DFT results

crystal	space group	theory	remark	result
film of LuMg(100) on monoclinic HfZrO4(001) [ferroelectric hafnia (100)]	-	r2SCAN+rVV10	this method failed a lab check: work of separation	work of separation W_sep 3.35 J/m2
Pd(SeO3)2	P2_1/c	G0W0 with the Bethe-Salpeter equation (from r2SCAN)	estimated for the indirect exciton, with the direct one at 2.24 eV	computed optical gap E_opt from G_0W_0 plus the Bethe-Salpeter equation 2.10 eV